Compound & Symmetry & Theory & Result \\
\hline
Sr3CaO4 & Cmmm & DFT-r2SCAN & mean Bader charge (Sr) 1.52 e; mean Bader charge (Ca) 1.55 e; mean Bader charge (O) -1.53 e \\
Sc5HfIr6 & Immm, No. 71 & DFT-r2SCAN & mean Bader charge (Sc) 1.64 e; mean Bader charge (Hf) 1.80 e; mean Bader charge (Ir) -1.67 e \\
NaTlCa2F8 & Pmmm, No. 47 & DFT-r2SCAN & mean Bader charge (Na) 0.91 e; mean Bader charge (Tl) 1.97 e; mean Bader charge (Ca) 1.69 e; mean Bader charge (F) -0.78 e \\
TiMnIr2 & Fm-3m, No. 225 & DFT-r2SCAN & mean Bader charge (Ti) 1.62 e; mean Bader charge (Mn) 0.90 e; mean Bader charge (Ir) -1.26 e \\
Ca2Cu2Sn & C2/c, No. 15 & DFT-r2SCAN & mean Bader charge (Ca) 1.34 e; mean Bader charge (Cu) -0.75 e; mean Bader charge (Sn) -1.18 e \\
RbTl2YI6 & R3, No. 146 & r²SCAN+rVV10 & mean Bader charge (Rb) 0.83 e; mean Bader charge (Tl) 0.62 e; mean Bader charge (Y) 1.99 e; mean Bader charge (I) -0.68 e \\
BaGa2Cl8 & P2/c & r²SCAN+rVV10 & mean Bader charge (Ba) 1.64 e; mean Bader charge (Ga) 1.65 e; mean Bader charge (Cl) -0.62 e \\
CsHgInI4 & P2_1/m, No. 11 & r²SCAN+rVV10 & mean Bader charge (Cs) 0.83 e; mean Bader charge (Hg) -0.03 e; mean Bader charge (In) 1.13 e; mean Bader charge (I) -0.48 e \\
YScMgAg & F-43m, No. 216 & DFT-r2SCAN & mean Bader charge (Y) 1.37 e; mean Bader charge (Sc) 1.27 e; mean Bader charge (Mg) -0.24 e; mean Bader charge (Ag) -2.40 e \\
La2Pt8Sb & Amm2, No. 38 & DFT-r2SCAN & mean Bader charge (La) 1.77 e; mean Bader charge (Pt) -0.52 e; mean Bader charge (Sb) 0.62 e \\
Cm4Po3S4 & C2/m & r²SCAN+rVV10 & mean Bader charge (Cm) 1.76 e; mean Bader charge (Po) -0.72 e; mean Bader charge (S) -1.23 e \\
SrMgSn6 & Amm2, No. 38 & DFT-r2SCAN & mean Bader charge (Sr) 1.36 e; mean Bader charge (Mg) 1.41 e; mean Bader charge (Sn) -0.46 e \\
AgScCl4 & C2/m & r²SCAN+rVV10 & mean Bader charge (Ag) 0.62 e; mean Bader charge (Sc) 2.02 e; mean Bader charge (Cl) -0.66 e \\
C7H8O9PbS & P-1, No. 2 & r²SCAN+rVV10 & mean Bader charge (Pb) 1.56 e; mean Bader charge (H) 0.50 e; mean Bader charge (C) 0.39 e; mean Bader charge (O) -1.30 e; mean Bader charge (S) 3.36 e \\
Cs2ThCl6 & P-3m1 & r²SCAN+rVV10 & mean Bader charge (Cs) 0.88 e; mean Bader charge (Th) 2.60 e; mean Bader charge (Cl) -0.73 e \\
WCo2RuP4 & P-6m2, No. 187 & DFT-r2SCAN & mean Bader charge (W) 1.03 e; mean Bader charge (Co) 0.21 e; mean Bader charge (Ru) 0.15 e; mean Bader charge (P) -0.40 e \\
Li2RuCdH6 & Cm, No. 8 & DFT-r2SCAN & mean Bader charge (Li) 0.89 e; mean Bader charge (Ru) 0.04 e; mean Bader charge (Cd) 0.72 e; mean Bader charge (H) -0.42 e \\
Zr4ON3 & Cmmm & DFT-r2SCAN & mean Bader charge (Zr) 1.89 e; mean Bader charge (O) -1.53 e; mean Bader charge (N) -2.01 e \\
RuTeSe & P2_13, No. 198 & DFT-r2SCAN & mean Bader charge (Ru) 0.15 e; mean Bader charge (Te) 0.25 e; mean Bader charge (Se) -0.40 e \\
Nb3MoRu2 & Cmmm & DFT-r2SCAN & mean Bader charge (Nb) 0.99 e; mean Bader charge (Mo) -0.52 e; mean Bader charge (Ru) -1.22 e \\
CaAcReO6 & P312, No. 149 & DFT-r2SCAN & mean Bader charge (Ca) 1.58 e; mean Bader charge (Ac) 2.41 e; mean Bader charge (Re) 3.14 e; mean Bader charge (O) -1.19 e \\
Cs2Ni2PdS4 & Fmmm, No. 69 & r²SCAN+rVV10 & mean Bader charge (Cs) 0.80 e; mean Bader charge (Ni) 0.50 e; mean Bader charge (Pd) 0.23 e; mean Bader charge (S) -0.71 e \\
Sr3Ca2YTe6 & C2/m, No. 12 & r²SCAN+rVV10 & mean Bader charge (Sr) 1.44 e; mean Bader charge (Ca) 1.46 e; mean Bader charge (Y) 1.77 e; mean Bader charge (Te) -1.50 e \\
Y3Fe4Ge4 & C2/m, No. 12 & DFT-r2SCAN & mean Bader charge (Y) 1.63 e; mean Bader charge (Fe) -0.02 e; mean Bader charge (Ge) -1.20 e \\